r2SCAN predicts that AlReO4 (space group I-4m2) has an optical transmission window width above the lowest-energy plasmon of 0.75 eV, a spectral width of the hyperbolic region of 0.68 eV, a C*ab of 44, a CIELAB L* of 58, a redness (a*) of 23 and a b* of 37.